- BiTiSbO6 [P312, #149]: DFT (r2SCAN) energy above hull (E_hull) 27 meV per atom, energy of cohesion 5.04 eV per atom, ρ 6.70 g/cc, ΔHf (incl. SOC) -2.026 eV per atom
- In4(P2S6)3 [P2_1/c, #14]: r²SCAN+rVV10 energy above hull (E_hull) 0.0 meV per atom, energy of cohesion 3.61 eV per atom, ρ 3.23 g/cc; vs lab value: density 3.24 g/cm³ (low-temperature monoclinic, single crystal)